## cubic Pb1 S4 Sr3 (space group Pm-3m, no. 221), wavelength: 580, thickness: 500, diameter: 5, bias: 0, gap: HSE06, bands: semilocal
a photodiode's simulation (drift-diffusion, with HSE06's gap and AMSET on r2SCAN's bands) results
photodetector bandwidth: 14.24 GHz
quantum efficiency η at λ = 580 nm: 100 %
bandwidth × quantum efficiency: 14.23 GHz
photodiode saturation current density: 5257.9 A/cm²

## monoclinic Ag2 As1 S2 (space group Pc, no. 7)
a photodiode's simulation (drift-diffusion, with HSE06's gap and AMSET on r2SCAN's bands) results
photodetector bandwidth: 2.59 GHz
bandwidth × quantum efficiency: 1.72 GHz
photodiode saturation current density: 854.3 A/cm²

## beta-Ca2SiO4 (space group P21/c)
a photodiode's simulation (drift-diffusion, with HSE06's gap and AMSET on r2SCAN's bands) results
remark: for evenly absorbed light, since the calculation absorbs none
photodetector bandwidth: 0.08 GHz
photodiode saturation current density: 25.2 A/cm²